Computed values

We ran DFT (r2SCAN) on orthorhombic Mn5B6 (Cmmm) and found that its shortest B–B distance is 1.72 Å and its NN Mn–B separation is 2.15 Å.
When tetragonal LaRhPdAl2 (P4/nmm) is calculated with DFT (r2SCAN), the NN Rh–Al separation is 2.47 Å, the NN Pd–Al separation is 2.55 Å and the NN La–Rh separation is 3.25 Å.
We ran DFT (r2SCAN) on orthorhombic Sc3Pt4Ga4 (Immm) and found that its NN Pt–Ga separation is 2.51 Å and its NN Sc–Pt separation is 2.86 Å.
We ran DFT (r2SCAN) on monoclinic CaAg2CuF6 (P2_1/c) and found that its NN Cu–F separation is 1.92 Å, its NN Ca–F separation is 2.22 Å and its NN Ag–F separation is 2.35 Å.
When triclinic KHg2AlBr4 (P1) is calculated with r2SCAN+rVV10, the NN Al–Br separation is 2.30 Å, the shortest Hg–Hg distance is 3.24 Å and the NN K–Br separation is 3.28 Å.
We ran DFT (r2SCAN) on monoclinic Bi3O5 (C2/m) and found that its NN Bi–O separation is 2.11 Å.
We ran DFT (r2SCAN) on orthorhombic La2Zn2Al (Cmmm) and found that its shortest Zn–Zn distance is 2.67 Å, its NN Zn–Al separation is 2.77 Å and its NN La–Zn separation is 3.20 Å.
When trigonal Rb3NaCo2Cl8 (P-3m1) is calculated with r2SCAN+U+rVV10, the NN Co–Cl separation is 2.22 Å, the NN Na–Cl separation is 2.68 Å and the NN Rb–Cl separation is 3.10 Å.
When Cs4(O2)6Cl (Im-3) is calculated with DFT (r2SCAN), the shortest O–O distance is 1.26 Å, the NN Cs–O separation is 3.10 Å and the NN Cs–Cl separation is 3.96 Å.
When triclinic C20H18N2O8 (P-1) is calculated with r2SCAN+rVV10, the NN H–O separation is 1.04 Å, the NN C–H separation is 1.08 Å, the NN H–N separation is 1.09 Å, the NN C–O separation is 1.22 Å and the NN C–N separation is 1.34 Å.
When orthorhombic Rh3Zn2Si (Cmmm) is calculated with DFT (r2SCAN), the NN Rh–Si separation is 2.48 Å and the NN Rh–Zn separation is 2.53 Å.
When Ir2CuGa2 (P4/mbm) is calculated with DFT (r2SCAN), the NN Ir–Ga separation is 2.48 Å and the NN Ir–Cu separation is 2.68 Å.
When triclinic C20H32Cl2CuN4O12 (P-1) is calculated with r2SCAN+rVV10, the NN H–O separation is 0.97 Å, the NN H–C separation is 1.08 Å, the NN N–O separation is 1.30 Å, the shortest C–C distance is 1.37 Å, the NN Cu–O separation is 1.96 Å and the NN H–Cl separation is 2.09 Å.
When orthorhombic BiInO3 (Pnma) is calculated with DFT (r2SCAN), the NN In–O separation is 2.18 Å and the NN Bi–O separation is 2.19 Å.
We ran DFT (r2SCAN) on orthorhombic Sr2PtSn3 (Fmmm) and found that its NN Pt–Sn separation is 2.59 Å and its NN Sr–Sn separation is 3.53 Å.
We ran DFT (r2SCAN) on In7GaSn4 (C2/m) and found that its NN In–Ga separation is 2.78 Å and its NN In–Sn separation is 2.97 Å.
When MnCmSe3 (Cmcm) is calculated with DFT (r2SCAN), the NN Mn–Se separation is 2.54 Å and the dNN(Cm–Se) is 2.92 Å.
When orthorhombic La2Ag3Sn6 (Cmcm) is calculated with DFT (r2SCAN), the NN Ag–Sn separation is 2.72 Å and the NN La–Sn separation is 3.37 Å.
We ran r2SCAN+rVV10 on monoclinic Cs3Sc2NpTe6 (C2/m) and found that its NN Sc–Te separation is 2.98 Å, its NN Np–Te separation is 3.14 Å and its NN Cs–Te separation is 3.69 Å.
When orthorhombic MoNi6Sb (Pmm2) is calculated with DFT (r2SCAN), the shortest Ni–Ni distance is 2.47 Å, the NN Mo–Ni separation is 2.53 Å and the NN Ni–Sb separation is 2.55 Å.
We ran r2SCAN+U on rhombohedral YbPuO4 (R-3m) and found that its NN Pu–O separation is 2.12 Å and its NN Yb–O separation is 2.28 Å.
When hexagonal CaMg3Pd2 (P6/mmm) is calculated with DFT (r2SCAN), the NN Mg–Pd separation is 2.70 Å and the NN Ca–Pd separation is 3.38 Å.
When tetragonal SrRh2Al2 (P4/nmm) is calculated with DFT (r2SCAN), the NN Rh–Al separation is 2.47 Å and the NN Sr–Rh separation is 3.24 Å.
When monoclinic Cs3AcNp2Te6 (C2/m) is calculated with r2SCAN+rVV10, the NN Np–Te separation is 3.19 Å, the NN Ac–Te separation is 3.32 Å and the NN Cs–Te separation is 3.75 Å.
We ran DFT (r2SCAN) on monoclinic CdTa(BF4)F6 (P2_1/c) and found that its NN B–F separation is 1.40 Å, its NN Ta–F separation is 1.86 Å and its NN Cd–F separation is 2.28 Å.
When tetragonal Ca2AgAu3Al4 (P-4m2) is calculated with DFT (r2SCAN), the NN Au–Al separation is 2.51 Å, the NN Ag–Al separation is 2.59 Å and the NN Ca–Au separation is 3.31 Å.
We ran r2SCAN+rVV10 on monoclinic ScPaS4 (C2/m) and found that its NN Pa–S separation is 2.59 Å and its NN Sc–S separation is 2.59 Å.
When tetragonal ordered RhIn0.5Ga0.5 (P4/mmm) is calculated with DFT (r2SCAN), the NN Rh–Ga separation is 2.59 Å and the NN Rh–In separation is 2.81 Å.
When monoclinic C13H18BrClO3 (P2_1) is calculated with r2SCAN+rVV10, the NN C–H separation is 1.08 Å, the NN C–O separation is 1.21 Å, the shortest C–C distance is 1.34 Å, the NN C–Cl separation is 1.84 Å and the NN C–Br separation is 1.99 Å.
When monoclinic SnIrS4 (C2/m) is calculated with r2SCAN+rVV10, the NN Ir–S separation is 2.35 Å and the NN Sn–S separation is 2.56 Å.
We ran DFT (r2SCAN) on LaPaPt2Ge2 (P-3m1) and found that its NN Pt–Ge separation is 2.52 Å, its NN Pa–Pt separation is 3.01 Å and its NN La–Ge separation is 3.19 Å.
When monoclinic BaGaN (C2/m) is calculated with DFT (r2SCAN), the shortest N–N distance is 1.24 Å, the shortest Ga–Ga distance is 2.52 Å and the NN Ba–N separation is 2.67 Å.